compound, case, method, complex binding energy for EF at the VBM (energy cost of separating the pair) [eV], complex binding energy for EF at midgap (energy cost of separating the pair) [eV], complex binding energy for neutral pair from neutral constituents (energy cost of separating the pair) [eV]
hexagonal boron nitride, defect pair of C on the B site and Mg on the B site, HSE06, 0.03, 1.82, 3.60